Calculated properties

## trigonal Cs6Te2SeS in P3, in the unit cell of Fr6Te2SeS
HSE06 results
min. optical phonon freq. at Γ (imag. as negative): 36.00 cm-1

## trigonal GeZr2S3Se3 in P3m1, +1.5% biaxial strain parallel to (10-10), zero out-of-plane strain
rVV10 results
min. optical phonon freq. at Γ (imag. as negative): 18.14 cm-1